{"compound": "CaFeSn3", "space_group": "I4mm", "method": "DFT (r2SCAN)", "absorption of a small sphere in water (400 to 700 nm) [μm²/μm³]": 14, "absorption of a small sphere in water (700 to 1350 nm) [μm²/μm³]": 5.3}